{"formula": "tetragonal silver indium sulfide", "xc": "GW (G0W0 from r2SCAN)", "Z(VBM)": 0.74, "Z_CBM": 0.78}